First-principles data

CdZnTeSe [R3m], (01-15) face; r2SCAN+rVV10 (remark: may be polar); surface energy: 0.6 J/m2
Kr [P63/mmc], -1% uniaxial strain along [1-100]; r2SCAN; calculated smallest direct gap: 8.049 eV; vs expt.: unstrained Kr (solid, Fm-3m): band gap 11.6 eV (single crystal)
RbTl2AuO2 [Pnnm]; HSE06; calculated least direct gap: 1.41 eV; calculated band gap with spin-orbit coupling: 1.06 eV; calculated least direct gap with spin-orbit coupling: 1.30 eV
YAlO3(100) (orthorhombic perovskite type) covered by Cu(001); r2SCAN+rVV10 with HSE06 band edges; electron barrier: 3.20 eV
LiPaUSe4 [Imma]; r2SCAN+rVV10; energy above hull: 66 meV/atom; cohesive energy: 5.14 eV/atom; density: 6.36 g/cm³; formation energy with spin-orbit coupling: -1.502 eV/atom
CaV2O6 [C222]; r2SCAN; electron density of states mass: 4.0 m_e; effective density of conduction states at 300 K: 2e+20 per cm³; distance to the next conduction band: 0.05 eV; hole mass: 4.4 m_e; hole density of states mass: 7.6 m_e; effective density of valence states at 300 K: 5.3e+20 per cm³
Sr2CeThP4 [P2/m]; r2SCAN+rVV10; mean electron mass: 18.00 m_e
CaZnZrF8 [I-4]; r2SCAN+U, scaled to measurement; energy of Mn²⁺'s emission from r2SCAN+U: 2.27 eV
Sr3MgIrO6 [R-3c]; HSE06; calculated band gap: 1.4 eV
Zr5Ti [P-62m]; r2SCAN (remark: metallic, and in good metals electrons carry most of the heat); bulk over shear modulus: 2.33; longitudinal sound speed: 4.96 km/s; transverse sound speed: 2.59 km/s; mean sound speed: 2.90 km/s; Debye temperature: 306 K; minimum lattice thermal conductivity: 0.71 W/(m K)
TlPbRhF6 [P-31c]; HSE06; calculated least direct gap: 3.89 eV; calculated band gap with spin-orbit coupling: 3.74 eV; calculated least direct gap with spin-orbit coupling: 3.77 eV
Y2Rh3Ga [R-3m]; r2SCAN; calculated band gap: 0.0 eV
Ba2TiS4 [Pnma], chlorine replacing sulfur (Cl_S), Wyck. 4c, x/a = 0.02, y/b = 0.25, z/c = 0.91; r2SCAN+rVV10 with HSE06 band edges (remark: further charges may be stable); unpaired electrons (charge +1): 0.00; unpaired electrons (charge 0): 1
PdAu2F8 [P21/c], calculated at 600 K; r2SCAN; median free path (heat carriers): 7.4 nm; median speed (heat carriers): 1.5 km/s; median lifetime (heat carriers): 4.7 ps
C4H6I2N2Zn [Cmcm], pressurized to 4 GPa; GLLB-SC; mean electron mass: 1.39 m_e
MgIrCuAl [F-43m]; PBEsol; bulk modulus: 150 GPa
La4PtIn12 [Im-3m]; r2SCAN; electrons per atom (filled shells, In 5s): 1.1; band centre from the Fermi level (filled shells, In 5s): -5.42 eV; electrons per atom (filled shells, In 5p): 1.9; band centre from the Fermi level (filled shells, In 5p): -2.73 eV
Rh4In3Al [P4/mmm]; r2SCAN; nearest neighbours (Rh–Al): 2.61 Å; nearest neighbours (Rh–In): 2.75 Å
Mg6NiAg2 [P-62m]; r2SCAN; mean Bader charge (Mg): 1.43 e; mean Bader charge (Ni): -3.55 e; mean Bader charge (Ag): -2.52 e
Cs2RbBi2Br9 [P321]; r2SCAN+rVV10; mean Bader basin volume (Cs): 40.6 Å³; mean Bader basin volume (Rb): 32.8 Å³; mean Bader basin volume (Bi): 21.6 Å³; mean Bader basin volume (Br): 40.9 Å³
Ba2Sr2As2O [I4/mmm], calculated at 300 K; r2SCAN+rVV10; lattice thermal conductivity within one 100 nm grain (a): 1.5 W/(m K); lattice thermal conductivity within one 100 nm grain (b): 1.5 W/(m K); lattice thermal conductivity within one 100 nm grain (c): 0.86 W/(m K)
YS2 [P21/c]; r2SCAN+rVV10; volume: 20 Å³/atom
Nd(HF)(BF4)2F [P21/m]; r2SCAN; bulk modulus: 44 GPa
Zr2Rh2GaAl [P-6m2]; WC; density of states within about 0.2 eV of the Fermi level: 0.632 states/eV per atom
MgCoIrSn [F-43m], ε_biax = -3% in the (110) plane; PBEsol; density: 11.47 g/cm³; mean distance to the nearest neighbour: 2.590 Å; shortest distance from Ir to its first shell of neighbours: 2.602 Å; longest distance from Ir to its first shell of neighbours: 2.693 Å; strain normal to the (110) plane: 2.460 %
Na2BeGeAs2 [P3m1]; r2SCAN; energy above hull: 17 meV/atom; cohesive energy: 3.03 eV/atom; density: 3.61 g/cm³
ZnTi(BO3)2 [P21/c], oxygen interstitial (O_i); r2SCAN with HSE06 band edges; unpaired electrons (charge +2): 0.00; unpaired electrons (charge +1): 1; unpaired electrons (charge 0): 0.00; unpaired electrons (charge -2): 0.00
BaSrMgSi2O7 [P21]; diffusion Monte Carlo on cohesion (with LDA's fixed nodes); cohesive energy by diffusion Monte Carlo: 6.116 eV per atom
BaAgScSe3 [Pnma]; HSE06; calculated least direct gap: 1.57 eV; calculated band gap with spin-orbit coupling: 1.54 eV
BaSrSi [Pnma]; r2SCAN; shear modulus: 16.8 GPa; Young's modulus: 42.3 GPa; Poisson ratio: 0.26; density: 3.87 g/cm³; hydrostatic bulk modulus: 29.0 GPa; universal anisotropy index: 0.17
Mg3Rh4Cu [Pmmm]; r2SCAN; log moment slope with log volume: 8.12; hydrostatic bulk modulus: 142 GPa
CdSnZn2O4 [Pmm2]; MACE-MPA-0 (machine-learned potential) (remark: doubtful: it relaxed to a cell whose proportions differ from the given one's by over 8%; without LO-TO splitting); top optical phonon: 585 cm-1